First-principles data

formula & space group & functional & remark & result \\
\hline
Mg₃BiI₃ & Pm & LDA & - & hole mass (harmonic mean over directions) 0.291 m_e \\
Sn2Pb3Se2Te3 & R3m & HSE06 & - & computed band gap 0.59 eV \\
Sr0.5Ba0.5ZrO3–SrZrO3 heterointerface grown on Sr0.5Ba0.5ZrO3(001) & - & a dielectric-dependent hybrid with spin–orbit coupling & this method failed a lab check: barrier for electrons & electron barrier from the first layer into the second 0.297 eV \\
Sr₂Np₂O₇ & P2₁/m & r²SCAN+U & - & net moment 0.00 μB/atom \\
Cu(IO3)2 & P21 & r²SCAN+U & - & bulk modulus 37 GPa \\
Na₂SiS₃ & Cmc2₁ & r²SCAN & - & mean electron mass 0.77 m_e \\
cubic FeNi₃(110) on an α-B₆O(011̄2) substrate & - & r²SCAN+rVV10 & this method failed a lab check: work of separation & work of separation 3.37 J/m² \\
CoRh₂Ga₈ & C2/m & r²SCAN & - & reflectance (450 nm) 50 %; reflectance (550 nm) 50 %; reflectance (633 nm) 49 %; reflectance (650 nm) 49 % \\
Ag2TeSeS2 & Cc & r²SCAN and r²SCAN+rVV10 & - & refractive indices for light polarised (at θ = 4° from z and φ = 180° from x) 2.984; refractive indices for light polarised (at θ = 86° from z and φ = 0° from x) 3.191; refractive indices for light polarised (along b) 3.192 \\
amorphous Si55K30P15 oxide & - & r²SCAN+rVV10 & a learned potential made the glass & mean Born charge (K) 1.18 e; mean Born charge (O) -1.56 e; mean Born charge (P) 3.23 e; mean Born charge (Si) 3.10 e \\
Sc₃Pd₂Zn₃Si & P6̄2m & r²SCAN & - & energy of formation -0.67 eV/atom \\
K2HfBr6 & Fm-3m & r²SCAN with spin–orbit coupling & - & valence spin splitting 0.00 meV; valence spin splitting coefficient α 0.00 eV Å; conduction split off energy 0.29 eV; conduction spin splitting 0.00 meV; conduction spin splitting coefficient α 0.00 eV Å \\